1. CrSbSe3 (Pnma): r2SCAN+rVV10 cell volume (Z = 4) 470.0 Å³, volume per atom 23.50 Å³
2. CaTl2Se2O8 (R-3m): DFT (r2SCAN) cell volume (hexagonal axes) 618.3 Å³, number of formula units Z 3
3. SnNaN (No. 186): DFT (r2SCAN) cell volume 104.5 Å³, number of atoms in the cell 6
4. Ta2GeC (No. 160): hybrid DFT (HSE06) cell volume (hexagonal axes, Z = 3) 168.1 Å³, volume per atom 14.01 Å³
5. PtRuAc2Ge2 (No. 44): DFT (r2SCAN) cell volume (Z = 2) 293.2 Å³
6. Ge2SeTe (No. 123): PET-OMat-S (machine-learned potential) cell volume 100.2 Å³, number of formula units Z 1, volume per atom 25.05 Å³
7. BN (P-6m2): GFN1-xTB (tight binding) cell volume 37.03 Å³, number of atoms in the cell 4, volume per atom 9.257 Å³
8. HgCl (No. 225): PBEsol+D3(BJ) cell volume (8 atoms) 193.0 Å³, volume per atom 24.12 Å³